Crystal	Space group	Theory	Result
Mo1 Nb4 Ru3	Pmmm	r2SCAN	electrons per atom (filled shells, Nb 4d) 4.0; band centre from the Fermi level (filled shells, Nb 4d) -3.29 eV; electrons per atom (filled shells, Mo 4d) 5.3; band centre from the Fermi level (filled shells, Mo 4d) -2.71 eV; electrons per atom (filled shells, Ru 4d) 7.2; band centre from the Fermi level (filled shells, Ru 4d) -3.46 eV
Pd3Ag2Ga8	P2/m	r2SCAN	electrons per atom (filled shells, Pd 4d) 9.3; band centre from the Fermi level (filled shells, Pd 4d) -3.89 eV; electrons per atom (filled shells, Ag 4d) 9.7; band centre from the Fermi level (filled shells, Ag 4d) -5.68 eV; electrons per atom (filled shells, Ga 4s) 1.2; band centre from the Fermi level (filled shells, Ga 4s) -6.51 eV
Se2 Tl1 Tm1	R-3m	r2SCAN+rVV10	electrons per atom (filled shells, Tl 6s) 1.9; band centre from the valence band top (filled shells, Tl 6s) -5.07 eV; electrons per atom (filled shells, Tl 6p) 0.9; electrons per atom (filled shells, Tm 5d) 1.8; electrons per atom (filled shells, Se 4p) 4.6; band centre from the valence band top (filled shells, Se 4p) -2.81 eV
Ca2TiMoO6	P21/c	r2SCAN+U	electrons per atom (filled shells, Ti 3d) 1.9; band centre from the valence band top (filled shells, Ti 3d) -4.54 eV; electrons per atom (filled shells, Mo 4d) 3.8; band centre from the valence band top (filled shells, Mo 4d) -4.01 eV; electrons per atom (filled shells, O 2p) 5.1; band centre from the valence band top (filled shells, O 2p) -3.68 eV